First-principles data

compound  symmetry  method  remark  net moment per formula unit [μB]
half-Heusler HfIrAs  F-43m  r2SCAN meta-GGA  -  0.00
Mn$_{3}$Zn  R-3m  DFT-LDA  -  0.00
Pd$_{2}$CuSb  Fm-3m  r2SCAN meta-GGA  -  0.00
NaCaSb  P4/nmm  r2SCAN meta-GGA  -  0.00
SrN$_{2}$  Pa-3  r2SCAN meta-GGA  -  0.00
NiPd$_{2}$F$_{8}$  C2/m  r²SCAN+U  -  0.00
CaCrCoC2  I-4m2  MS-PBEl  another spin order may be lower  1.42
LaScO$_{3}$  R-3c  r2SCAN meta-GGA  -  0.00
LiNbO3-type ZnGeO3  R3c  r²SCAN+rVV10  -  0.00
NiRh2Ir3  C2/c  r2SCAN meta-GGA  -  1.41
Ca$_{3}$PuHf$_{2}$N$_{6}$  C2/m  r2SCAN meta-GGA  -  4.00
CsSrAsO$_{3}$  P2$_{1}$/c  r2SCAN meta-GGA  -  0.00
Pu$_{5}$Nb$_{2}$O$_{12}$  C2/m  r2SCAN meta-GGA  the magnetic order is undecided  24.00
Cr3Si-type Nb$_{3}$Al  -  r2SCAN meta-GGA  -  0.00
wurtzite ZnSe  P63mc  r2SCAN meta-GGA  -  0.00
CrVMo2O6  R-3  r²SCAN+U  -  0.00
KRhGeO4  Pnma  r2SCAN meta-GGA  -  0.00
KNb(BO$_{3}$)$_{2}$  R-3m  r2SCAN meta-GGA  -  0.00
Zn$_{2}$Ge$_{2}$AsP$_{3}$  Fmm2  r²SCAN+D4  -  0.00
Mn2FePtPd2  P4mm  MS-PBEl  not the ground state  12.62
Rb$_{4}$NpPu$_{3}$S$_{8}$  R-3m  r²SCAN+rVV10  -  19.00
HfTiV$_{2}$O$_{8}$  P1  DFT (PBEsol)  another spin order may be lower  2.00
Na$_{3}$LiMn$_{2}$Br$_{4}$Cl$_{4}$  Pm  SCAN  another spin order may be lower  10.00
FeAg  P4/mmm  WC  -  2.81
MoCoPd$_{2}$  P4/mmm  DFT (PBEsol)  another spin order may be lower  0.90
Pd$_{3}$C$_{2}$  P31m  r2SCAN meta-GGA  the magnetic order is undecided  1.32
NaLiBi$_{2}$Se$_{4}$  R-3m  r²SCAN+rVV10  -  0.00
LuRu$_{3}$C  Pm-3m  r2SCAN meta-GGA  -  0.00
Fe$_{5}$Co$_{2}$Pd$_{5}$  P4/mmm  r2SCAN meta-GGA  -  20.86
CoMoN$_{2}$  P6$_{3}$mc  HSE06 hybrid DFT  another spin order may be lower  2.87
Cs$_{3}$NbS$_{4}$  Pnma  r²SCAN+rVV10  -  0.00
CsDyCdTe$_{3}$  Cmcm  r²SCAN+rVV10  4f moments left out  0.00